Simulation summary

* Nb₃Au₂ intermetallic [I4/mmm]: PBEsol+SOC superconducting Tc (mu* = 0.10) 1.6 K, superconducting Tc (mu* = 0.16) 0.41 K
* NiCu3 [C2/m]: r2SCAN superconducting Tc (mu* = 0.10) 0.00 K, superconducting Tc (mu* = 0.16) 0.00 K